According to DFT-r2SCAN, Ba3SrTa2O9 (P63/m) has a unit cell volume of 495.6 Å³ and a number of atoms in the cell of 30.
At the DFT-r2SCAN level, PtLi5O6 (C2/m) shows a unit cell volume of 206.2 Å³, a number of formula units Z of 2 and a volume per atom of 8.590 Å³.
According to r2SCAN+SOC, Pt4LaCa (C2/m) has a unit cell volume (12 atoms) of 267.5 Å³.
At the SevenNet-0 (machine-learned potential) level, LaRu2P2 (I4/mmm) shows a unit cell volume of 178.8 Å³ and a number of formula units Z of 2.